{"compound": "InP(110)/Ba₂In₂O₅(100) heterojunction", "method": "r2SCAN+rVV10 with HSE06 band edges", "valence offset (film less substrate) [eV]": 1.39, "conduction offset (film less substrate) [eV]": 0.59}
{"compound": "F-43m CdS(110) on P-4m2 AlInAs2(100) [zincblende (110)], fit 3", "method": "HSE", "remark": "this method missed its lab check", "valence offset (film less substrate) [eV]": -1.28, "conduction offset (film less substrate) [eV]": -0.58}
{"compound": "Cu₂O(110)/Ca₂Si(011) heterojunction", "method": "r2SCAN+rVV10 with HSE06 band edges", "valence offset (film less substrate) [eV]": -1.42, "conduction offset (film less substrate) [eV]": -0.141}
{"compound": "YF₃(101)/RbErO₂(101̄4) heterojunction", "method": "r2SCAN+rVV10 with HSE06 band edges", "remark": "4f levels left out", "valence offset (film less substrate) [eV]": -4.25, "conduction offset (film less substrate) [eV]": 0.977}
{"compound": "I-42d ZnGeAs2(110) on I-42d ZnSnAs2(110)", "method": "r2SCAN+rVV10 with HSE06 band edges", "remark": "not checked against measurements", "valence offset (film less substrate) [eV]": 0.00, "conduction offset (film less substrate) [eV]": 0.38}
{"compound": "NbBO₄(100)/CuGaSe₂(101) heterojunction", "method": "r2SCAN+rVV10 with HSE06 band edges", "valence offset (film less substrate) [eV]": -3.27, "conduction offset (film less substrate) [eV]": -0.333}
{"compound": "Fm-3m KCl(110) on R-3m KDyS2(10-14)", "method": "r2SCAN+rVV10 with HSE06 band edges", "remark": "4f levels left out", "valence offset (film less substrate) [eV]": -2.16, "conduction offset (film less substrate) [eV]": 1.27}
{"compound": "YF₃(101)/GdTaO₄(010) heterojunction", "method": "r2SCAN+rVV10 with HSE06 band edges", "remark": "4f levels left out", "valence offset (film less substrate) [eV]": -2.01, "conduction offset (film less substrate) [eV]": 2.70}
{"compound": "CsH(100)/IrF₃(101̄1) heterojunction", "method": "r2SCAN+rVV10 with HSE06 band edges", "valence offset (film less substrate) [eV]": 1.01, "conduction offset (film less substrate) [eV]": 1.00}
{"compound": "BaAl₂O₄(0001)/Ge₂As₂Te₅(0001) heterojunction", "method": "r2SCAN+rVV10 with HSE06 band edges", "valence offset (film less substrate) [eV]": -2.09, "conduction offset (film less substrate) [eV]": 3.09}
{"compound": "KBiS₂(101̄4)/GaAs(110) heterojunction", "method": "r2SCAN+rVV10 with HSE06 band edges", "valence offset (film less substrate) [eV]": -1.55, "conduction offset (film less substrate) [eV]": -1.16}